First-principles data

Task: estimate the PBEsol+DMFT at 600 K result for KNb4O5F in P4/mmm.
Answer: proportion of states on the magnetic ions at the poorer edge of the DMFT band gap, defined as 0 if the gap is absent or set by a broad band 0.00 %

Q: What does DFT-r2SCAN give for a self-localized hole in orthorhombic MgZnO2 (magnesium zinc oxide) in Pmc2_1?
A: The stabilisation energy of the self-trapped state is 0.13 eV, the level energy relative to the VBM (E − E_VBM) is 0.67 eV and the distortion energy E_dist is 0.54 eV.

Task: estimate the DFT-HSE06 result for tetragonal MgTaOs2 intermetallic in P4/mmm.
Answer: compression modulus 216 GPa

Task: estimate the the study of a defect (r2SCAN+rVV10, against HSE06's band edges) result for a substitutional Mo impurity at the Sb site (Mo_Sb) in triclinic Sb(N3)3 in P-1.
Answer: E_f(defect) at E_F = (E_V + E_C)/2 for the most favorable chemical potentials 1.97 eV

Q: What does DFT-r2SCAN give for triclinic GaCr3S5 (gallium chromium sulfide) in P1?
A: The average electron effective mass is 4.60 m_0.

Q: What does DFT-r2SCAN give for monoclinic Sr3CuN2 (strontium copper nitride) in C2/c?
A: The density is 4.47 g/cm³.

Task: estimate the DFT-r2SCAN result for tetragonal Y2ScSn2 intermetallic in P4/mbm.
Answer: principal component of the electric field gradient at the tin site 14.8 ×10²¹ V/m² and η of the EFG at Sn 0.01

Task: estimate the DFT-r2SCAN result for orthorhombic MgZr2O5 (magnesium zirconium oxide) in Cmcm.
Answer: E above hull 54 meV atom⁻¹, energy of cohesion 6.91 eV atom⁻¹ and density 4.42 g/cm³

As measured, SrAl2Si2O8 (phase not stated) has a density of 3.12 g/cm³ (specific gravity).
Q: What does DFT-r2SCAN give for trigonal SrAl2Si2O8 in P-3c1?
A: The E above hull is 8 meV atom⁻¹, the energy of cohesion is 6.42 eV atom⁻¹ and the density is 3.04 g/cm³.

Task: estimate the DFT-HSE06 result for rhombohedral Hf2VMo2 intermetallic in R-3m (uniaxially strained by +2.4% along [11-20]) (remark: without LO-TO splitting).
Answer: highest phonon wavenumber at q = 0 (without LO–TO splitting) 233 cm-1

Q: What does r2SCAN+U give for Sm3Fe5O12 garnet?
A: The compression modulus is 164 GPa.

Task: estimate the DFT-r2SCAN result for orthorhombic Ca3Zn4 intermetallic in Cmcm.
Answer: ρ × λ (worst axis) 45.4 ×10⁻¹⁶ Ω m²

Task: estimate the r2SCAN + spin-orbit coupling result for trigonal CdZn3O4 (cadmium zinc oxide) in P3m1 (remark: The undoped crystal's own electrons and holes change the coefficient by 10 μV/K or more up to 10¹⁸ per cm³ at 600 K and up to 10¹⁹ at 900 K, and the second set's often at heavier doping and lower temperature too. Those values, of which some even have their sign reversed, hang on the gap, and on giving electrons and holes the same relaxation time. r2SCAN usually makes a gap too narrow. HSE06 gives these bands a gap of 1.70 eV).
Answer: intrinsic Seebeck coefficient at 600 K with DOS scattering -434 μV/K and intrinsic Seebeck coefficient at 900 K with DOS scattering -277 μV/K

Q: What does DFT-HSE06 give for a 2D sheet of AmOCl?
A: The largest local magnetic moment (spin contribution) is 5.397 μ_B.

Task: estimate the DFT-r2SCAN result for rhombohedral Sr2Ir3Sn intermetallic in R-3m.
Answer: ε″ (interband, 3 eV) 7.1 and ε″ (interband, 5 eV) 6.1

Task: estimate the r2SCAN+rVV10 result for I41md NbAs(101) on Fm-3m SnF3(110) (remark: this method failed a lab check: work of separation).
Answer: W_sep 1.54 J m-2